Compound & Space group & Case & Method & Lattice contribution to the thermal conductivity [W/m-K] & Isotopically pure lattice thermal conductivity [W/m-K] & Polycrystalline lattice thermal conductivity (100 nm grain size) [W/m-K] & Lattice thermal diffusivity (D_lat) [mm²/s] & Constant-volume volumetric heat capacity ρc_v [MJ/(m³ K)] & Anharmonic linewidth/frequency (heat-capacity-weighted, %) \\
\hline
rhombohedral NiSnF₆ & R3̄, no. 148 & temperature: 600 K & r2SCAN+U & 3.5 & 3.5 & 3.0 & 1.1 & 3.04 & 5.9 \\